Computed values

We ran DFT (r2SCAN) on KNa4CuO2S (space group P4/mmm) and found that its Na quadrupolar coupling magnitude is 7.32 MHz, its highest pure quadrupole resonance frequency of sodium is 3.67 MHz, its V_zz(Cu) is -9.51 ×10²¹ V/m², its asymmetry parameter of the electric field gradient at Cu is 0.00, its Cu quadrupolar coupling magnitude is 50.6 MHz and its highest pure quadrupole resonance frequency of copper is 25.3 MHz. When LiBiMo₂O₈ (space group I-4) is calculated with DFT (r2SCAN), the mean Bader atomic volume of lithium is 4.0 Å^3, the mean Bader atomic volume of bismuth is 16.0 Å^3, the mean Bader atomic volume of molybdenum is 9.7 Å^3 and the mean Bader atomic volume of oxygen is 14.2 Å^3. When AgCuF₆ (space group R-3) is calculated with DFT (LDA), the volume is 12 Å^3/atom. We ran DFT (r2SCAN) on Cs₃TaNb₂O₆F₆ (space group Pc) and found that its rigidity modulus is 26 GPa and its modulus of elasticity in tension is 68 GPa. When Cs₂Na₂SeTe (space group P4mm) is calculated with hybrid DFT (HSE06), the ΔH_f is -1.2 eV/atom. When Hf4Co2AsP (space group Pm) is calculated with DFT (r2SCAN), the optical absorption per unit volume of a small spherical particle in water between 400 and 700 nm is 14 μm²/μm³ and the optical absorption per unit volume of a small spherical particle in water between 700 and 1350 nm is 6.1 μm²/μm³. We ran DFT (PBEsol) on cubic CeO₂ (remark: of the electrons alone, at long wavelengths) and found that its refractive index is 2.79 and its optical anisotropy Δn is 0.000. In experiments on it, the refractive index is 2.42 (at 589 nm). When cubic barium selenide (100) with a cubic carbon(100) overlayer is calculated with r²SCAN+rVV10, the work per unit area to separate the interface into two free surfaces is 0.726 J m⁻² and the shortest nearest-neighbor distance across the interface is 1.92 Å. When NbCo7 (space group Fm-3m) is calculated with DFT (r2SCAN), the electron occupation of the 4d subshell per niobium atom is 4.4, the DOS-weighted average of E − E_F over occupied Nb 4d states is -3.83 eV, the electron occupation of the 3d subshell per cobalt atom is 7.8 and the DOS-weighted average of E − E_F over occupied Co 3d states is -2.75 eV. When Ca₂Ir₂B (space group Immm) is calculated with DFT (r2SCAN), the second-order elastic constant C11 is 166 GPa, the second-order elastic constant C12 is 53.7 GPa, the second-order elastic constant C13 is 47.0 GPa, the second-order elastic constant C22 is 133 GPa, the second-order elastic constant C23 is 50.3 GPa and the second-order elastic constant C33 is 177 GPa. When Ga₂Al₂GeO₈ (space group C2/m) is calculated with DFT (r2SCAN), the electron occupation of the 4s subshell per germanium atom is 0.6, the mean energy of the filled germanium 4s states measured from the valence band edge is -7.74 eV, the electron occupation of the 4p subshell per germanium atom is 1.0, the mean energy of the filled germanium 4p states measured from the valence band edge is -4.53 eV, the electron occupation of the 2p subshell per oxygen atom is 5.0 and the mean energy of the filled oxygen 2p states measured from the valence band edge is -2.79 eV. We ran DFT (r2SCAN) on NiPtZn₂ (space group I4/mmm) and found that its Drude plasma frequency is 6.78 eV, its Fermi-surface rms average of v_F is 8.96 ×10⁵ m/s, its λ × ρ_0 is 10.1 ×10⁻¹⁶ Ω m², its minimum plasma frequency is 5.87 eV, its ω_p,max is 8.31 eV and its ρλ along the most favorable axis is 6.86 ×10⁻¹⁶ Ω m². When CsLaP₄O₁₂ (space group P2₁) is calculated with DFT (r2SCAN), the electron occupation of the 5p subshell per cesium atom is 6.0, the mean energy of the filled cesium 5p states measured from the valence band edge is -5.61 eV, the electron occupation of the 5d subshell per lanthanum atom is 1.0, the mean energy of the filled lanthanum 5d states measured from the valence band edge is -3.39 eV, the electron occupation of the 4f subshell per lanthanum atom is 0.2 and the mean energy of the filled lanthanum 4f states measured from the valence band edge is -2.10 eV. When K₃Cu₂CoF₉ (space group P4/mmm) is calculated with r²SCAN+U, the mean Bader atomic volume of potassium is 17.5 Å^3, the mean Bader atomic volume of copper is 8.4 Å^3, the mean Bader atomic volume of cobalt is 9.0 Å^3 and the mean Bader atomic volume of fluorine is 13.3 Å^3. We ran r²SCAN shifted to the HSE06 gap on KDy(SeO4)2 (space group P-3) and found that its long-wavelength refractive index is 1.63, its electronic part of the relative permittivity (ε_el) is 2.67, its optical constant n at 589 nm is 1.65, its static electronic birefringence is 0.032, its birefringence Δn at 589 nm is 0.033 and its Abbe number is 54. We ran DFT (r2SCAN) on Fe5Pd7 (space group P4/mmm) and found that its rigidity modulus is 67 GPa and its modulus of elasticity in tension is 179 GPa. When a (0 1 0) slab of Dy₃Co₂In₂ (space group Cmmm) is calculated with DFT (r2SCAN) (remark: on the Dy side of (010), next to Co and Dy), the r2SCAN dissociative adsorption energy of H₂ (adjacent fragments) is -1.75 eV. We ran DFT (r2SCAN) on In2Ta2NbSe6 (space group R32) and found that its electron occupation of the 5s subshell per indium atom is 1.7, its DOS-weighted average of E − E_F over occupied In 5s states is -3.97 eV, its electron occupation of the 5p subshell per indium atom is 1.1, its electron occupation of the 5d subshell per tantalum atom is 4.0, its DOS-weighted average of E − E_F over occupied Ta 5d states is -2.82 eV and its electron occupation of the 4d subshell per niobium atom is 4.2. We ran hybrid DFT (HSE06) on Tl₃Bi(PO₄)₂ (space group P-3m1) and found that its calculated minimum direct energy gap is 4.68 eV, its calculated E_g^SOC is 4.18 eV and its calculated E_g^dir (with SOC) is 4.32 eV. When YVS₃ (space group Pnma) is calculated with r²SCAN+SOC, the total spin magnetisation (μ₀M_spin) is 0.24 T. When FeHf₈Te₆ (space group Pmmn) is calculated with DFT (r2SCAN), the volume is 25 Å^3/atom. We ran DFT (r2SCAN) on Bi₂MgTiO₆ (space group R3) and found that its ∂E_g/∂p is -25.1 meV/GPa, its calculated ∂E_g/∂(ln V) is 2.38 eV, its calculated dE_g^dir/d ln V is 3.64 eV and its bulk modulus is 94.5 GPa. We ran HSE06, with r²SCAN's spin-orbit correction on PtSnS (space group P2₁3) and found that its calculated band-gap energy (E_g) in the PV cell is 1.10 eV. We ran DFT (r2SCAN) on Sc₆PtSb₂ (space group P-62m) and found that its bulk modulus is 82 GPa.